LaMnCoC2 in I-4m2 by r2SCAN → cell volume (Z = 2) 125.5 Å³
GaNi$_{6}$Tc in P4/mmm by r2SCAN → unit-cell volume (8 atoms) 89.92 Å³
Ge$_{3}$N$_{4}$ in I$\bar{4}$3d by PBEsol → unit cell volume 316.1 Å³, number of formula units Z 4, volume per atom 11.29 Å³
Na4BaS2Br2 in P4/mmm by PBEsol → unit cell volume (9 atoms) 280.0 Å³
Be$_{2}$BaSb$_{2}$ in I4/mmm by r2SCAN → unit cell volume (Z = 2) 245.5 Å³
HgCa$_{2}$Br$_{6}$ in C2/m by rVV10 → unit cell volume (18 atoms) 566.3 Å³, volume per atom 31.46 Å³
Hf$_{5}$Sc$_{2}$O$_{13}$ in P$\bar{1}$ by r2SCAN+rVV10 → conventional cell volume 448.4 Å³, number of formula units Z 2
FeCuF$_{6}$ in Fm$\bar{3}$m by r2SCAN+U → cell volume V 433.9 Å³, number of formula units Z 4
Sb$_{2}$AlAs$_{3}$ in P3m1 by RPBE (remark: doubtful: it relaxed to a cell whose proportions differ from the given one's by over 8%) → unit-cell volume 228.7 Å³, number of atoms in the cell 6, volume per atom 38.12 Å³
AlTl$_{2}$LiCl$_{6}$ in Fm$\bar{3}$m by r2SCAN+rVV10 → volume of the conventional unit cell 912.0 Å³, number of atoms in the cell 40, volume per atom 22.80 Å³
Cs$_{3}$As$_{2}$Cl$_{9}$ in Pnma by r2SCAN+rVV10 → unit cell volume 1636 Å³, number of atoms in the cell 56
InAg$_{3}$La$_{2}$ in Cm by PBEsol → cell volume 289.1 Å³, number of atoms in the cell 12
Pd$_{4}$La$_{4}$Sr in I4/m by r2SCAN → cell volume 561.8 Å³, number of atoms in the cell 18
YLa$_{3}$O$_{6}$ in Pm by r2SCAN → cell volume 156.9 Å³, number of atoms in the cell 10
GaCuSi$_{2}$As$_{4}$ in I$\bar{4}$2m by r2SCAN+rVV10 → unit cell volume (Z = 2) 333.4 Å³
HgSe in P4$_{2}$/mnm by r2SCANh → conventional cell volume (8 atoms) 246.7 Å³
ordered CdS$_{0.25}$Te$_{0.75}$ in Amm2 by LDA → volume of the unit cell 487.4 Å³, number of atoms in the cell 16, volume per atom 30.47 Å³
Mn3Pb in Pm-3m by r2SCAN+rVV10 (remark: not the ground state) → conventional cell volume (4 atoms) 71.30 Å³, volume per atom 17.83 Å³
TaFeMn$_{2}$O$_{6}$ in Pc by r2SCAN → conventional cell volume 214.2 Å³, number of atoms in the cell 20, volume per atom 10.71 Å³
Pt$_{4}$PdNiGe$_{3}$ in Pm by SevenNet-l3i5 (machine-learned potential) → cell volume V (9 atoms) 138.6 Å³, volume per atom 15.40 Å³
BaSnSO2 in P4/mmm by r2SCAN → unit-cell volume 89.39 Å³, number of formula units Z 1, volume per atom 17.88 Å³
Zr$_{3}$CN$_{2}$ in C2/m by vdW-DF-cx → cell volume (Z = 2) 147.2 Å³
KCaPd2H6 in Fm-3m by PBEsol → unit cell volume (Z = 4) 407.2 Å³, volume per atom 10.18 Å³
In$_{2}$Sr$_{6}$O in Fm$\bar{3}$m by HSE06 → volume of the conventional unit cell 1232 Å³, number of formula units Z 4, volume per atom 34.23 Å³
TaNbCu3Al3 in P4mm by LDA → volume of the unit cell (Z = 1) 113.7 Å³
Zn$_{2}$Cd$_{2}$S$_{3}$Te in Pm by PBE → conventional cell volume 203.0 Å³, number of formula units Z 1, volume per atom 25.38 Å³
ZnNd in Pm$\bar{3}$m by r2SCAN → unit-cell volume (2 atoms) 49.38 Å³
CuPtLa$_{2}$ in Amm2 by PBEsol → conventional cell volume 193.8 Å³, number of formula units Z 2
TiYSi in P4/nmm by LDA → cell volume 116.3 Å³, number of atoms in the cell 6, volume per atom 19.38 Å³
Rh$_{2}$Te$_{3}$ in R$\bar{3}$c by r2SCAN → unit cell volume (hexagonal axes, Z = 6) 695.4 Å³, volume per atom 23.18 Å³
HfZrTa4Mo2C6 in Pm by HSE06 → unit cell volume 172.1 Å³, number of formula units Z 1
WCd$_{3}$Cu$_{4}$S$_{8}$ in I$\bar{4}$m2 by r2SCAN → unit cell volume (32 atoms) 714.6 Å³